Mo2Co3Rh3 (Pm) was studied in r2SCAN meta-GGA, where its occupation n_4d per Mo atom equals 5.2, its normalized first moment of the occupied Mo 4d projected density of states about E$_{F}$ equals -3.25 eV, its occupation n_3d per Co atom equals 7.7, its normalized first moment of the occupied Co 3d projected density of states about E$_{F}$ equals -2.45 eV, its occupation n_4d per Rh atom equals 8.2 and its normalized first moment of the occupied Rh 4d projected density of states about E$_{F}$ equals -3.41 eV. In$_{4}$S$_{7}$Sn (Pmn2$_{1}$) was studied in r2SCAN+rVV10, where its occupation n_5s per In atom equals 0.9, its DOS-weighted average of E − E$_{VBM}$ over occupied In 5s states equals -6.02 eV, its occupation n_5p per In atom equals 1.5, its occupation n_5s per Sn atom equals 1.8, its DOS-weighted average of E − E$_{VBM}$ over occupied Sn 5s states equals -4.80 eV and its occupation n_5p per Sn atom equals 1.5. MgPt$_{4}$ (Imma) was studied in r2SCAN meta-GGA, where its occupation n_5d per Pt atom equals 9.0 and its normalized first moment of the occupied Pt 5d projected density of states about E$_{F}$ equals -3.26 eV. Within r2SCAN meta-GGA, Mg$_{5}$SnZn (P4/mmm) is found to have an occupation n_3d per Zn atom of 10, a normalized first moment of the occupied Zn 3d projected density of states about E$_{F}$ of -7.66 eV, an occupation n_5s per Sn atom of 1.8, a normalized first moment of the occupied Sn 5s projected density of states about E$_{F}$ of -7.77 eV, an occupation n_5p per Sn atom of 4.4 and a normalized first moment of the occupied Sn 5p projected density of states about E$_{F}$ of -2.92 eV. CsCl-type DyZn was studied in r2SCAN meta-GGA, where its occupation n_5d per Dy atom equals 2.6, its normalized first moment of the occupied Dy 5d projected density of states about E$_{F}$ equals -1.83 eV, its occupation n_3d per Zn atom equals 9.9 and its normalized first moment of the occupied Zn 3d projected density of states about E$_{F}$ equals -7.23 eV. Within r2SCAN meta-GGA, In4SnBi (Pmmn) is found to have an occupation n_5p per Sn atom of 2.4, a normalized first moment of the occupied Sn 5p projected density of states about E$_{F}$ of -2.80 eV, an occupation n_6s per Bi atom of 1.8, a normalized first moment of the occupied Bi 6s projected density of states about E$_{F}$ of -10.68 eV, an occupation n_6p per Bi atom of 3.1 and a normalized first moment of the occupied Bi 6p projected density of states about E$_{F}$ of -2.71 eV. Within r2SCAN meta-GGA, AgOSc$_{2}$Y (P4/mmm) is found to have an occupation n_2p per O atom of 4.9 and a normalized first moment of the occupied O 2p projected density of states about E$_{F}$ of -6.75 eV. AlCsF$_{6}$Zn (Imma) was studied in r2SCAN meta-GGA, where its occupation n_5p per Cs atom equals 5.9, its DOS-weighted average of E − E$_{VBM}$ over occupied Cs 5p states equals -5.56 eV, its occupation n_3d per Zn atom equals 10, its DOS-weighted average of E − E$_{VBM}$ over occupied Zn 3d states equals -2.85 eV, its occupation n_3p per Al atom equals 0.5 and its DOS-weighted average of E − E$_{VBM}$ over occupied Al 3p states equals -4.74 eV.